Formula, Space group, Theory, Unit-cell volume [Å³], Number of atoms in the cell
orthorhombic Pb3ZnSe2Te2, Amm2, GGA-PBEsol, 479.9, 16